Computed values

Formula, Symmetry, System, Method, Remark, Result
AgCuSb2Te2S2, "Pmn21, #31", -, vdW-DF3-opt2, -, magnetization M 0.00 μB/atom
Ti2TaBi, "P4/mmm, #123", -, PBEsol, -, bulk modulus B 133 GPa
Ti3W, "Fm-3m, #225", -, r2SCAN, -, bulk modulus B 153 GPa
Ge5Te4S, "Imm2, #44", "(100) facet, top layer Ge5Te4S, then Ge5Te4S, from the bulk band edges", HSE06, -, surface electron affinity (EA) 3.96 eV
ZrTiW, Imma, -, r2SCAN, -, reflectance at 450 nm 61 %; reflectance at 550 nm 58 %; reflectance at 633 nm 55 %; reflectance at 650 nm 55 %
MgZnO2, "Pmc21, #26", "native zinc interstitial, in the growth that favours it most", r2SCAN with HSE06 band edges, further charges may be stable, E_form at the VBM (q = +2) -2.47 eV; E_form at the VBM (q = 0) 4.59 eV
Ba24NiSn7O40, I-4, -, HSE06, -, calculated VBM–CBM gap 0.00 eV
Co2MnGe, "P4/mmm, #123", -, r2SCAN, -, partial DOS of Co 3d states at EF per eV and Co atom 0.32; partial DOS of Mn 3d states at EF per eV and Mn atom 0.32; partial DOS of Ge 4s states at EF per eV and Ge atom 0.072; partial DOS of Ge 4p states at EF per eV and Ge atom 0.093
CeCuPH, "P-3m1, #164", -, HSE06, -, calculated VBM–CBM gap 0.00 eV
Sc2Zr4N3S3, "C2/c, #15", -, r2SCAN, -, DOS(EF) 0.37 per eV per atom
TbRu2P2, I4/mmm, -, r2SCAN, -, ΔEf -1.15 eV per atom
Hf2C, "P-3m1, #164", -, r2SCAN, -, density of electronic states g(E) within roughly 0.2 eV on either side of the Fermi level 0.618 states/eV per atom; average vF 3.662 10⁵ m/s
Pd4Cu3Zn, "I4/mmm, #139", -, r2SCAN, -, DOS(EF) 0.23 per eV per atom
ErHAt2, "P63/mmc, #194", -, HSE06+D3(BJ), -, magnetization M 0.75 μB/atom
In3Se2S2, "C2/m, #12", -, r2SCAN+rVV10, -, S 3p-band center vs. EF (occupied states) -4.17 eV
quaternary Heusler CrFeCoGa, "F-43m, #216", "(100) facet, top layer FeCo, then CrGa", r2SCAN, -, work function Φ 3.97 eV
SrGe3Te4, "Pm, #6", -, PBEsol, -, mean atomic volume 28.5 Å3/atom
Li2Pt(IO3)6, "P3, #143", native platinum interstitial, DD-RSH-CAM, further charges may be stable, donor level (1+/0) above Ev 4.07 eV; donor level (1+/0) below Ec 0.84 eV
Pd3Sn (100) on Co2Al9 (001), -, -, r2SCAN+rVV10, -, work of separation 5.20 J m-2; d_min (film–substrate) 2.49 angstrom; Φ(Pd3Sn) − Φ(Co2Al9) 0.85 eV
Co3Ni13, "Amm2, #38", -, r2SCAN+DMFT at 600 K with a fixed double counting, -, magnetic-ion contribution to the states at the poorer edge of the DMFT gap (0 if there is no gap or a wide band sets it) 0.00 %; mean persistent Co moment (DMFT) 0.99 μ_B
Li5ScSn6, "P2/m, #10", -, r2SCAN, -, "abs. cross section per particle volume (small sphere in water, 400–700 nm) 14 μm²/μm³; abs. cross section per particle volume (small sphere in water, 700–1350 nm) 3.6 μm²/μm³"
Dy2Te5O13, "P-1, #2", -, r2SCAN+rVV10, -, conduction-band mass along the layers 1.5 mₑ; electron effective mass mn* (density of states) 1.4 mₑ; electron effective density of states (Nc) at 300 K 4e+19 per cm³; energy distance from the lowest conduction band to the next 0.17 eV; mh 2.5 mₑ; hole effective mass parallel to the layers 3.1 mₑ
LaIrSiO, "P4/nmm, #129", -, MACE-MPA-0 (machine-learned potential), -, second-order elastic constant C44 30.26 GPa; Poisson's ratio (Voigt–Reuss–Hill average) 0.363; longitudinal wave velocity of the polycrystalline aggregate 4.765 km s⁻¹; transverse sound velocity vt of the polycrystalline aggregate 2.208 km s⁻¹; ΘD (elastic) 288.6 K
P-4m2 Si3Ge(112) [diamond structure (110)] on Cmcm Sr2Ta2O7(010), -, -, r2SCAN+rVV10, -, work of separation 1.03 J m-2; d_min (film–substrate) 1.76 angstrom; interfacial dipole shift 1.67 eV
Cs2Rb8Cr11Te16, "Cm, #8", -, r2SCAN, -, calculated density 4.38 g/cc; formation energy with respect to competing phases 34 meV atom⁻¹; E_coh 2.95 eV per atom
NaCaBiCl6, "P-31c, #163", -, r2SCAN+rVV10, -, energy above the convex hull 8 meV atom⁻¹; E_coh 3.48 eV per atom; calculated density 3.22 g/cc; DFT+SOC formation energy -1.903 eV per atom
LaAg2, "Imma, #74", "(101) facet, top layer 2 Ag, then La", r2SCAN, -, direction-averaged surface stress (tensile positive) 0.6 N/m
L12 CrNi3, Pm-3m, -, HSE06, -, calculated VBM–CBM gap 0.00 eV
LiY7Cu16O32, P1, -, HSE06, the magnetic order is undecided, μ_0M_s 0.00 T
Zr2WIn, "P4/mmm, #123", -, r2SCAN, -, mean atomic volume 20.5 Å3/atom
Pd3AuB, "Pm-3m, #221", -, r2SCAN, -, plasma energy ħω_p 2.77 eV; RMS Fermi velocity 7.08 ×10⁵ m/s; figure of merit ρ0λ 46.8 ×10⁻¹⁶ Ω m²
WMo3Te2Se6, "P-6m2, #187", -, r2SCAN+rVV10, -, bulk modulus B 48 GPa